Calculated properties

- ordered GaAs₀.₂Sb₀.₈ (space group I4̄m2): DFT (PBEsol) frequency of the lowest Γ-point optical mode (negative values denote imaginary frequencies) 39.06 cm-1, average linear thermal expansion coefficient at room temperature 5.507 ppm/°C, overall Grueneisen parameter (T = 300 K) 0.625, isobaric heat capacity at room temperature 47.56 J/(mol K), entropy at 298.15 K 76.96 J/(mol K)
- Hf2SbAs (space group P63/mmc): DFT (r2SCAN) energy above hull (E_hull) 0.0 meV per atom, cohesive energy 5.46 eV per atom, density of states at the Fermi level 0.23 per eV per atom, bare Sommerfeld coefficient 2.20 mJ/(mol K²), mass density 10.62 g cm⁻³, ΔE_f with SOC -0.923 eV per atom
- Ba6SrMg5 (space group Immm): DFT (r2SCAN) energy above hull (E_hull) 50 meV per atom, cohesive energy 1.90 eV per atom, density of states at the Fermi level 0.95 per eV per atom, bare Sommerfeld coefficient 27.0 mJ/(mol K²), mass density 3.21 g cm⁻³
- U2Ru3Be (space group R-3m): DFT (r2SCAN) energy above hull (E_hull) 16 meV per atom, cohesive energy 5.95 eV per atom, density of states at the Fermi level 0.99 per eV per atom, bare Sommerfeld coefficient 13.98 mJ/(mol K²), mass density 13.8 g cm⁻³, ΔE_f with SOC -0.387 eV per atom
- CaLaPdGe₂ (space group C2/m): DFT (r2SCAN) energy above hull (E_hull) 63 meV per atom, cohesive energy 4.44 eV per atom, density of states at the Fermi level 0.41 per eV per atom, bare Sommerfeld coefficient 4.80 mJ/(mol K²), mass density 6.21 g cm⁻³
- Pd₂Zn₅ (space group P4/mbm): DFT (r2SCAN) energy above hull (E_hull) 82 meV per atom, cohesive energy 2.55 eV per atom, density of states at the Fermi level 0.36 per eV per atom, bare Sommerfeld coefficient 5.95 mJ/(mol K²), mass density 8.58 g cm⁻³
- GaTi₃N₂ (space group P6₃/mmc): r2SCAN, quasi-harmonic to first order, at constant pressure, with the electrons' part, if any r2SCAN-calculated heat capacity Cp at room temperature 121.8 J/(mol K)
- Ta₅CrMn₄ (space group P4/mmm): DFT (r2SCAN) energy above hull (E_hull) 17 meV per atom, cohesive energy 5.71 eV per atom, density of states at the Fermi level 0.32 per eV per atom, bare Sommerfeld coefficient 7.6 mJ/(mol K²), mass density 13.7 g cm⁻³, ΔE_f with SOC -0.104 eV per atom
- potassium trifluorocuprate(II) (KCuF3) (space group P4/mbm): DFT (r2SCAN) constant-volume heat capacity at 50 K 28.0 J/(mol K), constant-volume heat capacity at 100 K 66.0 J/(mol K), constant-volume heat capacity at 200 K 99.0 J/(mol K), constant-volume heat capacity at 298 K 111.0 J/(mol K), constant-volume heat capacity at 600 K 121.0 J/(mol K), constant-volume heat capacity at 1000 K 123.5 J/(mol K)
- vanadium(II) selenide (VSe) (space group P6̄m2): DFT (r2SCAN) entropy at 298.15 K 53.78 J/(mol K)
- Fe₉ZnSi₂ (space group I4/mmm): DFT (r2SCAN) energy above hull (E_hull) 36 meV per atom, cohesive energy 4.52 eV per atom, density of states at the Fermi level 0.58 per eV per atom, bare Sommerfeld coefficient 16.6 mJ/(mol K²), mass density 7.48 g cm⁻³
- ordered Zr₀.₅Ti₀.₅Fe (space group Fm3̄m): DFT (r2SCAN) energy above hull (E_hull) 105 meV per atom, cohesive energy 5.01 eV per atom, density of states at the Fermi level 0.73 per eV per atom, bare Sommerfeld coefficient 3.46 mJ/(mol K²), mass density 6.86 g cm⁻³
- Zr₂Nb₄C₃P₃ (space group C2/c): DFT (r2SCAN) energy above hull (E_hull) 16 meV per atom, cohesive energy 6.86 eV per atom, density of states at the Fermi level 0.26 per eV per atom, bare Sommerfeld coefficient 7.2 mJ/(mol K²), mass density 6.62 g cm⁻³
- lithium metagermanate (Li2GeO3) (space group Cmc2₁): DFT (r2SCAN) phonon entropy S_ph(50 K) 3.6 J/(mol K), phonon entropy S_ph(100 K) 17.4 J/(mol K), phonon entropy S_ph(200 K) 55.8 J/(mol K), phonon entropy S_ph(298 K) 93.0 J/(mol K), phonon entropy S_ph(600 K) 178.2 J/(mol K), phonon entropy S_ph(1000 K) 250.2 J/(mol K)
- ordered Hf₀.₅Ti₀.₅VN₂ (space group R3m): PBEsol+DMFT Sommerfeld coefficient γ 10.540 mJ/(mol K²)
- Cs2AlP3O10 (space group P21/c): DFT (r2SCAN) phonon entropy S_ph(50 K) 48 J/(mol K), phonon entropy S_ph(100 K) 112 J/(mol K), phonon entropy S_ph(200 K) 224 J/(mol K), phonon entropy S_ph(298 K) 318 J/(mol K), phonon entropy S_ph(600 K) 531 J/(mol K), phonon entropy S_ph(1000 K) 717 J/(mol K)
- Mg5Zn (space group Amm2): DFT (r2SCAN) energy above hull (E_hull) 46 meV per atom, cohesive energy 1.67 eV per atom, density of states at the Fermi level 0.33 per eV per atom, bare Sommerfeld coefficient 4.68 mJ/(mol K²), mass density 2.49 g cm⁻³
- Pd2In (space group Fd-3m): PBEsol+DMFT Sommerfeld coefficient γ 5.829 mJ/(mol K²)
- Ni₈Te (space group I4/mmm): DFT (r2SCAN) energy above hull (E_hull) 119 meV per atom, cohesive energy 4.31 eV per atom, density of states at the Fermi level 1.11 per eV per atom, bare Sommerfeld coefficient 23.67 mJ/(mol K²), mass density 9.58 g cm⁻³, ΔE_f with SOC 0.078 eV per atom
- Sr2MnNbO6 (space group I4/m): DFT (r2SCAN) energy above hull (E_hull) 7 meV per atom, cohesive energy 5.99 eV per atom, density of states at the Fermi level 0.03 per eV per atom, bare Sommerfeld coefficient 0.8 mJ/(mol K²), mass density 5.58 g cm⁻³
- AuSn (space group P21/m): DFT (r2SCAN) energy above hull (E_hull) 34 meV per atom, cohesive energy 3.44 eV per atom, density of states at the Fermi level 0.40 per eV per atom, bare Sommerfeld coefficient 1.90 mJ/(mol K²), mass density 11.84 g cm⁻³, ΔE_f with SOC -0.095 eV per atom [experiment: AuSn (hexagonal, P63/mmc): formation enthalpy -30.5 kJ/mol (298 K); AuSn (δ, P63/mmc): density 11700 kg/m³]
- NiIr₃O₆ (space group P2/m): r2SCAN+U energy above hull (E_hull) 148 meV per atom, density of states at the Fermi level 0.32 per eV per atom, bare Sommerfeld coefficient 7.5 mJ/(mol K²), mass density 11.02 g cm⁻³, ΔE_f with SOC -0.910 eV per atom
- Ca2Ge3O8 (space group C2/m): DFT (r2SCAN) constant-volume heat capacity at 50 K 21 J/(mol K), constant-volume heat capacity at 100 K 78 J/(mol K), constant-volume heat capacity at 200 K 178 J/(mol K), constant-volume heat capacity at 298 K 237 J/(mol K), constant-volume heat capacity at 600 K 296 J/(mol K), constant-volume heat capacity at 1000 K 313 J/(mol K)
- ordered Ga₀.₂₅Al₀.₇₅As (space group Pm): DFT (PBEsol) frequency of the lowest Γ-point optical mode (negative values denote imaginary frequencies) 61.19 cm-1, average linear thermal expansion coefficient at room temperature 4.476 ppm/°C, overall Grueneisen parameter (T = 300 K) 0.591, isobaric heat capacity at room temperature 44.88 J/(mol K), entropy at 298.15 K 57.84 J/(mol K)